First-principles data

LiO2Pr [P21/c, monoclinic], lithium-on-praseodymium antisite
functional: r2SCAN with HSE06 band edges
remark: further charges may be stable; 4f levels left out
trap level Et − Ev (−/2−): 1.18 eV
trap depth Ec − Et (−/2−): 3.78 eV

Ag2AuSb [I4/mmm]
functional: r²SCAN
calculated band gap Eg: 0.0 eV

K2MnCl2F4 [I4/mmm]
functional: r2SCAN+U shifted to the HSE06 gap
direct absorption onset at α = 1 μm⁻¹: 3.52 eV
calculated absorption onset relative to the band gap: 0.35 eV
direct absorption onset at α = 10 μm⁻¹: 3.55 eV
optical absorption coefficient for vertical transitions at a wavelength of 589 nm: 0.00 per μm
maximum theoretical PV efficiency for a 0.5-micrometer-thick absorber (direct absorption only): 1.3 %

SnSr2Zn2 [C2/m, monoclinic]
functional: r²SCAN
real part of the dielectric constant at a wavelength of 633 nm: 2.4
absorptive part ε2 of the complex permittivity for 633 nm light: 17

Sc2YAlN4 [P4mm]
functional: r2SCAN50
calculated band gap Eg: 3.7 eV

C4H7InO5 [Cmcm], (010) surface, ending in 2 H (out of C2H2) over 2 C (out of C2H2), 4 H, H, 2 C, 4 O, O, 2 H (out of C2H2), 2 In, 2 C (out of C2H2) and 4 H, from the bulk band edges
functional: r2SCAN+rVV10
surface electron affinity χ: 0.9 eV

cubic NbFeSb (100) deposited on tetragonal Cu2ZnGeTe4 (001)
functional: r2SCAN+rVV10 with HSE06 band edges
valence band offset (NbFeSb relative to Cu2ZnGeTe4): -0.432 eV
conduction band offset (NbFeSb relative to Cu2ZnGeTe4): 0.434 eV

cubic HfRu (111) on top of rhombohedral La2GeI2 (0001)
functional: r2SCAN+rVV10
shortest interfacial contact distance: 2.87 Å
interfacial dipole shift: -0.20 eV

AgAu2Sn4 [C2/m]
functional: r²SCAN
11 component of the elastic stiffness tensor in Voigt notation: 109 GPa
12 component of the elastic stiffness tensor in Voigt notation: 49.1 GPa
13 component of the elastic stiffness tensor in Voigt notation: 44.6 GPa
22 component of the elastic stiffness tensor in Voigt notation: 83.5 GPa
23 component of the elastic stiffness tensor in Voigt notation: 49.2 GPa
33 component of the elastic stiffness tensor in Voigt notation: 83.1 GPa

Pd2SrZn [R-3m, rhombohedral]
functional: r²SCAN
bulk modulus K: 58 GPa

cubic perovskite CsCaBr3 [Pm-3m]
functional: r2SCAN+rVV10
energy above hull (E_hull): 0.0 meV atom⁻¹
cohesive energy: 3.74 eV atom⁻¹
theoretical density: 3.79 g/cm^3
experiment: CsCaBr3 (Pm-3m): density = 3.72 g/cm³ (Eu2+-doped)

Au2BrIK4 [P2/m, monoclinic]
functional: HSE06
calculated min. direct gap: 3.17 eV
calculated band gap including spin-orbit coupling: 3.11 eV
calculated smallest direct gap including spin–orbit coupling (SOC): 3.11 eV

Ag2HgS3SnTe [Cm, monoclinic]
functional: r2SCAN + SOC
remark: The undoped crystal's own electrons and holes change the coefficient by 10 μV/K or more up to 10¹⁹ per cm³ at 300 K, up to 10²⁰ at 600 K and up to 10²⁰ at 900 K, and the second set's often at heavier doping and lower temperature too. Those values, of which some even have their sign reversed, hang on the gap, and on giving electrons and holes the same relaxation time. r2SCAN usually makes a gap too narrow. HSE06 gives these bands a gap of 0.66 eV
intrinsic Seebeck coefficient at 300 K with DOS scattering: -192 uV/K
intrinsic Seebeck coefficient at 600 K with DOS scattering: -95 uV/K
intrinsic Seebeck coefficient at 900 K with DOS scattering: -71 uV/K

CdKP [P63/mmc, hexagonal]
functional: r²SCAN
remark: without LO-TO splitting
ω_max(Γ): 274 cm-1

AuMg2SiSr [I4mm, tetragonal]
functional: r²SCAN
real part of the dielectric constant at a wavelength of 633 nm: 6.7
absorptive part ε2 of the complex permittivity for 633 nm light: 22

tetragonal HgI2 (001) on top of rhombohedral MgCO3 (10-14)
functional: r2SCAN+rVV10
W_sep: 0.25 J/m^2
shortest interfacial contact distance: 3.33 Å
interfacial dipole shift: -0.36 eV

Co3Mg2Zn [R-3m, rhombohedral]
functional: r²SCAN
unscreened Drude plasma energy: 5.05 eV
smallest principal Drude plasma energy ħω_p: 4.97 eV
ħω of the lowest plasmon: 13.45 eV
negative of the ratio of the real to the imaginary part of the permittivity at 633 nm: 0.36
solar-weighted absorptance of an optically thick sample: 35 %
daylight transmission at 10 nm thickness: 29 %

CsCu2Br3 [Cmcm], (110) surface, ending in Br over Cs, from the bulk band edges
functional: r2SCAN+rVV10
E_vac − E_VBM: 4.3 eV

ZnAlAsSe [Pmm2]
functional: HSE06
valence band complexity factor Nv*K* from HSE06: 3.1
HSE06 hole effective mass along the lightest direction: 0.15 mₑ
largest principal hole effective mass (HSE06): 5.73 mₑ
minimum vertical separation between the two highest valence bands near the VBM (HSE06): 0.26 eV
assured HSE06 complexity factor for holes: 3.0
assured valence-band density of states effective mass at the HSE06 level: 0.77 mₑ

Ca2Cl8NaSc [P2/m, monoclinic]
functional: r2SCAN+rVV10
Na-site Vzz: -0.78 ×10²¹ V/m²
EFG asymmetry parameter η at the Na site: 0.70
Na NQCC (absolute value): 1.97 MHz
Na NQR frequency ν_NQR (highest line): 1.06 MHz
Ca-site Vzz: -0.82 ×10²¹ V/m²
EFG asymmetry parameter η at the Ca site: 0.80

Al3F12NaTl2 [R-3m, rhombohedral]
functional: r²SCAN
electron band mass: 1.60 mₑ

Al2O5Sr2 [Ima2, orthorhombic], chlorine atom occupying an oxygen lattice site, 8c site (0.14, 0.05, 0.49)
functional: r2SCAN with HSE06 band edges
photoluminescence linewidth at 300 K for recombination of a valence-band hole with the defect in charge state 0: 0.78 eV

CoLa5Si2 [Pbam, orthorhombic]
functional: r²SCAN
CIELAB lightness: 77
CIE 1976 a* coordinate: -1
colour coordinate b*: -1
CIELAB chroma C*: 1

monoclinic GdNbO4 (010) on top of orthorhombic Ag2SO4 (111)
functional: r2SCAN+rVV10
W_sep: 0.621 J/m^2
shortest interfacial contact distance: 2.35 Å
interfacial dipole shift: 0.0501 eV